With SevenNet-0 (machine-learned potential), we obtain for tetragonal PbCuTiO4 (space group I4mm) a unit-cell volume (14 atoms) of 186.3 Å³.
With PET-OMAD-S+D3(BJ) (machine-learned potential), we obtain for Sn3GeS7Se (space group P3m1) a cell volume V of 246.8 Å³ and a number of formula units Z of 1.
With r²SCAN+U, we obtain for monoclinic Ca14Ti13O38H3(OH) (space group Pm) a cell volume V of 785.4 Å³ and a number of formula units Z of 1.
With DFT-r2SCAN, we obtain for monoclinic Ba2NiRuTe6 (space group P2/m) a conventional cell volume of 1296 Å³, a number of formula units Z of 4 and a volume per atom of 32.41 Å³.
Calculations on orthorhombic HfV2Mn (space group Immm) with DFT-r2SCAN yield a volume of the conventional unit cell (8 atoms) of 115.8 Å³.
Calculations on monoclinic SrO4 (space group P2/m) with DFT-PBEsol yield a unit-cell volume (Z = 1) of 73.14 Å³ and a volume per atom of 14.63 Å³.
Calculations on monoclinic CdMg2Te3 (space group Cc) with PET-OMat-S (machine-learned potential) yield a unit cell volume (24 atoms) of 843.3 Å³.
With WC, we obtain for chalcopyrite CuAlSe2 a conventional cell volume of 351.6 Å³, a number of formula units Z of 4 and a volume per atom of 21.97 Å³.
With DFT-r2SCAN, we obtain for hexagonal LiCu5Al3 (space group P-62m) a cell volume (Z = 1) of 113.0 Å³.
Calculations on BeB2O4 (space group R-3) with DFT-r2SCAN yield a unit-cell volume (hexagonal axes, Z = 18) of 893.3 Å³.
With DFT-HSE06, we obtain for rhombohedral Pb3SnO6 (space group R-3) a unit-cell volume (hexagonal axes) of 428.6 Å³ and a number of formula units Z of 3.
Calculations on orthorhombic InAl3PAs3 (space group Pmm2) with r²SCAN+D3(BJ)-ATM yield a volume of the conventional unit cell of 186.2 Å³ and a number of formula units Z of 1.